{"compound": "monoclinic PbPr2Ge2S8", "space_group": "#9", "method": "r²SCAN", "shear modulus [GPa]": 16, "Young's modulus [GPa]": 43}
{"compound": "monoclinic PtIn5", "space_group": "#11", "method": "r²SCAN", "states at the Fermi level [per eV per atom]": 0.39}